Computed values

[r2SCAN] tetragonal Rh₂ReHf₃ [No. 123]: density ρ = 14.92 g/cm3, energy relative to competing phases = 15 meV/atom, cohesive energy per atom = 7.07 eV/atom, DOS(EF) = 0.45 per eV per atom
[PBEsol+DMFT] triclinic Al₇Ni₂Co₅ [No. 2]: largest lasting magnetic moment of any d shell in the paramagnetic regime = 0.281 μB, highest instantaneous on-site magnetic moment of the d electrons = 1.336 μB
[r²SCAN+rVV10] monoclinic Np₃K₂CsS₈ [No. 7]: formation energy per atom = -1.62 eV/atom
[HSE06] TiO₂(B) [No. 12], +1% strain applied along the [010] axis: calculated direct gap Eg,dir = 4.553 eV; vs measured: unstrained TiO2 (anatase, I41/amd): smallest direct gap 3.5 eV
[r²SCAN+rVV10] tetragonal SnSr₃Se₄ [No. 123]: average Bader charge of Sr = 1.50 e, average Bader charge of Sn = 0.92 e, average Bader charge of Se = -1.35 e
[r²SCAN with HSE06 band edges] Pb4O(BO3)(PO4) [P21/c], B vacancy: zero-phonon line for electron capture in charge state -1 = 2.24 eV, classical barrier for electron capture by multiphonon emission at a center of charge -1 = 0.01 eV
[HSE06] monoclinic ZrO2 [P21/c], Al on Zr's site next to Sr on Zr's site (remark: shallow levels aren't counted): q_min (most negative stable charge) = -3 e
[r2SCAN] α-MnSe [Fm-3m]: ⟨V_Bader⟩(Mn) = 12.3 Å3, ⟨V_Bader⟩(Se) = 27.5 Å3